Computed values

Task: estimate the r2SCAN+rVV10 result for S1 Sr3 Te2 (P-3m1) (T/K = 600).
Answer: phonon thermal conductivity (κph) 1.9 W m⁻¹ K⁻¹, lattice thermal conductivity κl in the absence of isotopic disorder 1.9 W m⁻¹ K⁻¹, lattice thermal conductivity including grain-boundary scattering (100 nm grains) 1.6 W m⁻¹ K⁻¹, phonon thermal diffusivity Dph 1.6 mm²/s, constant-volume volumetric heat capacity ρc_v 1.23 MJ/(m³ K) and heat-capacity-weighted anharmonic linewidth-to-frequency ratio in percent 3.3